Simulation summary

Formula	Symmetry	System	Theory	two-signed thermoelectric power at room temperature [μV/K]
LaScPd2BiSb	P-4m2	temperature: 300, bands: hse06, doping: 20	Boltzmann transport in two models of scattering (r2SCAN's bands fitted to HSE06's, with spin-orbit coupling)	-4